Simulation summary

Within rev-vdW-DF2, 1T-TiSSe [P3m1] is found to have a volume of the conventional unit cell (Z = 1) of 60.53 Å³.
Within PET-OMat-S (machine-learned potential), ordered TiSi₀.₅Ge₀.₅ [Pmmm] is found to have a volume of the unit cell (4 atoms) of 61.86 Å³.
Within r²SCAN+D3(BJ)-ATM, Mg₂H₂O₃ [P-3m1] is found to have a cell volume V of 58.65 Å³ and a number of formula units Z of 1.
Within r2SCAN meta-GGA, LaPd2As2 [P4/nmm] is found to have a unit-cell volume of 197.0 Å³ and a number of atoms in the cell of 10.